Calculated properties

C22H24Se4 (P-1) by r2SCAN+D3(BJ) → unit cell volume 1041 Å³, number of formula units Z 2
HfZrN2 (Pmmn) by PBEsol → unit cell volume 92.67 Å³, number of formula units Z 2, volume per atom 11.58 Å³
Cu3PTe4 (I-42m) by PBEsol → unit cell volume 400.5 Å³, number of formula units Z 2
Ca2Pd3Ga2 (C2/m) by r2SCAN → unit cell volume (Z = 2) 273.1 Å³
Nb2Se (P4/nmm) by r2SCAN+rVV10 → unit cell volume (6 atoms) 114.1 Å³
Ba2LaNbO6 (C2/m) by HISS → unit cell volume (20 atoms) 318.6 Å³
CeZrF7 (P21) by r2SCAN+U → unit cell volume (Z = 2) 308.3 Å³, volume per atom 17.13 Å³
Fe6PtPdAg2 (P4mm) by EAM (force field) (remark: doubtful: it relaxed to a cell whose proportions differ from the given one's by over 8%) → unit cell volume (Z = 1) 133.7 Å³, volume per atom 13.37 Å³
CsVTe3 (C2221) by LDA → unit cell volume 606.3 Å³, number of formula units Z 4
Rb3LiPa3S8 (R-3m) by r2SCAN+rVV10 → unit cell volume (hexagonal axes, Z = 3) 1310 Å³, volume per atom 29.12 Å³
Cs4RuO4 (C2/m) by MACE-MPA-0 (machine-learned potential) → unit cell volume (Z = 2) 462.1 Å³, volume per atom 25.67 Å³
HgPNI2 (Amm2) by rev-vdW-DF2 → unit cell volume (10 atoms) 314.7 Å³
Ba2CuN2 (I4/mmm) by r2SCAN+SOC → unit cell volume 213.5 Å³, number of formula units Z 2
LaAgAl3 (Cmcm) by r2SCAN → unit cell volume (20 atoms) 420.4 Å³
AuFeTe2 (Cm) by PBEsol → unit cell volume (8 atoms) 215.3 Å³, volume per atom 26.91 Å³
CoIn2TiO6 (R3) by PBEsol → unit cell volume (hexagonal axes) 339.0 Å³, number of formula units Z 3, volume per atom 11.30 Å³
TeF4 (P212121) by r2SCAN+rVV10 → unit cell volume (20 atoms) 313.0 Å³
CdZnS2 (P-6m2) by LDA → unit cell volume 184.0 Å³, number of formula units Z 2, volume per atom 23.00 Å³
VRhSb (F-43m) by PBEsol → unit cell volume (12 atoms) 216.2 Å³
Ir3Rh (C2/m) by PBEsol → unit cell volume (Z = 2) 111.2 Å³, volume per atom 13.90 Å³
Li2VSe2 (P-4m2) by PET-OMat-S (machine-learned potential) → unit cell volume (5 atoms) 107.1 Å³
SrSn2Se3 (Immm) by PBEsol → unit cell volume (12 atoms) 332.8 Å³
KMnTaCl7 (P42/mmc) by r2SCAN+rVV10 → unit cell volume 492.2 Å³, number of formula units Z 2
WMn2Ga (Fm-3m) by PBEsol → unit cell volume 198.6 Å³, number of atoms in the cell 16, volume per atom 12.41 Å³
FeIrMn2 (Fm-3m) by PBE → unit cell volume (Z = 4) 203.7 Å³
Ca3Sb2 (P-3m1) by r2SCAN+rVV10 → unit cell volume 166.9 Å³, number of atoms in the cell 5
SmAlO3 perovskite by PBE+D3 → unit cell volume 210.4 Å³, number of formula units Z 4
Zn2Pt2SnO8 (Pnnm) by r2SCAN → unit cell volume 318.8 Å³, number of atoms in the cell 26
ordered CdS0.25Se0.25Te0.5 (Pm) by revPBE+D3(BJ) → unit cell volume (8 atoms) 241.2 Å³, volume per atom 30.15 Å³
Rb2Ag2HfSe4 (C222) by rMS-RPBEl → unit cell volume (Z = 2) 581.9 Å³
orthorhombic CaTa2O6 by r2SCAN → unit cell volume (Z = 4) 446.4 Å³
Sr2AlNbO6 (Fm-3m) by HSE06 → unit cell volume (40 atoms) 469.2 Å³, volume per atom 11.73 Å³